First-principles data

TlSe-type InGaSe₂ / r2SCAN+rVV10 / conventional cell volume (16 atoms): 404.0 Å³ / volume per atom: 25.25 Å³